First-principles data

We ran PET-OMat-S (machine-learned potential) on Ba2GeS4 [No. 11] and found that its frequency of the lowest Γ-point optical mode (negative values denote imaginary frequencies) is 32.74 1/cm.

When Li4Fe3GaO8 [No. 166] is calculated with r2SCAN+U, the T_N is 19 K, the mean-field transition temperature T_MF is 82 K and the Weiss temperature is 60 K.

When ZnTeO4 [Pnc2] is calculated with r²SCAN, the Fröhlich polaron constant α of conduction electrons is 1.16, the electron polaron binding energy is 78 meV, the electron polaron mass is 0.35 m₀, the hole Fröhlich coupling constant is 3.39, the hole polaron binding energy is 230 meV and the polaronic hole mass is 4.8 m₀.

We ran PBEsol+DMFT on Fe6Ga2N [P4/mmm] (+1.6% biaxial strain in the (001) plane) and found that its long-time d-shell moment in the paramagnet (maximum over sites) is 1.657 μ_B and its max. d-shell μ_inst is 2.260 μ_B.

When LaNiRuB2 [No. 119] is calculated with r²SCAN, the imaginary dielectric function ε_2 (interband only) at 0.5 eV is 36, the imaginary dielectric function ε_2 (interband only) at 0.75 eV is 26, the imaginary dielectric function ε_2 (interband only) at 1 eV is 24, the imaginary dielectric function ε_2 (interband only) at 1.25 eV is 20, the imaginary dielectric function ε_2 (interband only) at 1.5 eV is 16 and the imaginary dielectric function ε_2 (interband only) at 2 eV is 23.

We ran r²SCAN on Hf3Zr3FeGa2 [No. 189] and found that its plasma frequency is 3.06 eV, its Fermi-surface rms average of v_F is 2.50 ×10⁵ m/s, its ρλ is 16.0 ×10⁻¹⁶ Ω m², its minimum plasma energy ħω_p is 1.69 eV, its maximum plasma energy ħω_p is 4.73 eV and its resistivity scaling figure of merit ρλ for the best axis is 7.92 ×10⁻¹⁶ Ω m².

When a Co(Ge) center in chalcopyrite BeGeP2 (in the growth limit that most favours this defect) is calculated with r2SCAN with HSE06 band edges, the E_form at the VBM (q = +1) is 1.77 eV, the E_form at the VBM (q = 0) is 2.00 eV, the E_form at the VBM (q = -1) is 2.65 eV and the E_form at the VBM (q = -2) is 3.81 eV.

We ran r²SCAN on Zr3TiN [C2/m] and found that its ρλ along the worst axis is 47.5 ×10⁻¹⁶ Ω m².

When Ga3MoO6 [Ia-3] is calculated with r²SCAN, the E_f is -1.9 eV per atom.

When the Cu 2p photoelectron line of CaCu2O3 [No. 59] (reference: copper, in space group 225) is calculated with r²SCAN (remark: Divalent Cu's line probably comes out about 2 eV too low, so even the shift's sign may be wrong), the core-level binding energy shift due to initial-state effects is -0.24 eV.

When TiTaSnC [No. 187] is calculated with r²SCAN, the imaginary dielectric function ε_2 (interband only) at 3 eV is 15 and the imaginary dielectric function ε_2 (interband only) at 5 eV is 13.

We ran r²SCAN on ZnZr4N2S [P-6m2] and found that its S 3p electron count per atom (filled states) is 4.6 and its normalized first moment of the occupied S 3p projected density of states about E_F is -5.62 eV.